DFT results

1. amorphous Ga22Ge15Se63: r2SCAN+rVV10 (remark: a learned potential made the glass) mean Born charge of Ga 2.44 e, mean Born charge of Ge 2.46 e, mean Born charge of Se -1.44 e